Simulation summary

[r2SCAN+rVV10 with HSE06 band edges] cubic Si (111)/orthorhombic PbCl₂ (001): hole barrier from the film into the substrate = 3.45 eV, electron barrier from the substrate into the film = 0.312 eV